Computed values

Formula; Space group; Theory; Remark; Result
YPd2In; Fm-3m; PBE; -; cell volume V (Z = 4) 314.9 Å³
Mg2HfIn; C2/m; SevenNet-0 (machine-learned potential); -; unit cell volume (Z = 2) 171.0 Å³
Ni3Co2Pt; Pm; PET-OMat-S (machine-learned potential); -; "unit cell volume 141.0 Å³; number of atoms in the cell 12"
CdSbO2F; P21/m; HSE06+D3; -; "unit cell volume 156.5 Å³; number of atoms in the cell 10"
Pt7Ni2; P-31m; EAM (force field); -; "cell volume 126.4 Å³; number of atoms in the cell 9"
Sc5AsS5; C2/m; r2SCAN; -; cell volume V (Z = 2) 433.6 Å³
WCu2Ag; P4/mmm; HSE06; -; unit cell volume (Z = 1) 57.07 Å³
Pb5S4Te; R-3m; PBE; -; "cell volume (hexagonal axes) 856.5 Å³; number of atoms in the cell 30"
Pt3InAs5; Pca21; r2SCAN+rVV10; -; cell volume V (72 atoms) 1331 Å³
HfSn3S5Se3; Pm; HSE06+D3; -; unit-cell volume (12 atoms) 295.8 Å³
TaRhSn; P-62m; r2SCAN; -; cell volume V (Z = 3) 155.0 Å³
wurtzite GaP; P63mc; PBEsol; -; "cell volume 82.45 Å³; number of formula units Z 2"
Ta6Cu4Al3; C2/m; PBE; -; volume of the unit cell (26 atoms) 396.5 Å³
ScSi; Pnma; PET-OMAD-S (machine-learned potential); -; "volume of the unit cell 140.7 Å³; number of formula units Z 4; volume per atom 17.59 Å³"
BaSr2Ge3O9; P4/mmm; rigid-ion Morse (force field); -; "unit cell volume (Z = 1) 172.3 Å³; volume per atom 11.49 Å³"
Mg2TlGaI8; Cmmm; SevenNet-0 (machine-learned potential); doubtful: it relaxed to a cell whose proportions differ from the given one's by over 8%; "conventional cell volume 977.2 Å³; number of formula units Z 2; volume per atom 40.72 Å³"
Lu2CoGa8; P4/mmm; r2SCAN; -; "unit-cell volume (11 atoms) 187.2 Å³; volume per atom 17.02 Å³"
ZrTi2Si3O12; P1; PBEsol; -; unit cell volume (Z = 1) 294.7 Å³
Ti2VC2Si; P63mc; PET-MAD-S 1.6 (machine-learned potential); -; unit cell volume (12 atoms) 137.6 Å³
Pa2Si; P6222; r2SCAN; -; cell volume V (Z = 6) 403.7 Å³
Cs2MnHgF6; Fm-3m; PBEsol; -; "conventional cell volume (40 atoms) 810.4 Å³; volume per atom 20.26 Å³"
K2Ag2GeSe4; Fddd; SevenNet-l3i5+D3(BJ) (machine-learned potential); -; "unit cell volume (72 atoms) 1958 Å³; volume per atom 27.20 Å³"
CaMg30TiO32; P4/mmm; r2SCAN+U; -; "unit cell volume 608.6 Å³; number of atoms in the cell 64"
LaScO3; P3m1; PBE; -; "unit cell volume 71.02 Å³; number of atoms in the cell 5"
Pt2Ga2Al; P-3m1; r2SCAN; -; unit cell volume (5 atoms) 80.80 Å³
Mg3Ga4Al2Te12; P1; r2SCAN; -; "unit-cell volume (21 atoms) 732.1 Å³; volume per atom 34.86 Å³"
body-centered cubic Nb; -; r2SCAN; -; "volume of the conventional unit cell 35.88 Å³; number of atoms in the cell 2"
AlPS4; P-42c; PBE+D3(BJ); -; "conventional cell volume 279.7 Å³; number of atoms in the cell 12"
Cu4GeSiO8; I-4; SevenNet-0 (machine-learned potential); doubtful: it relaxed to a cell whose proportions differ from the given one's by over 8%; "volume of the unit cell 332.6 Å³; number of atoms in the cell 28"
Sc2PtSi2; Immm; r2SCAN; -; "conventional cell volume 170.6 Å³; number of formula units Z 2"
KV3O6; C2/c; r2SCAN+U; -; "conventional cell volume 568.8 Å³; number of atoms in the cell 40"
Co3S4; Fd-3m; LAK; -; unit cell volume (Z = 8) 907.2 Å³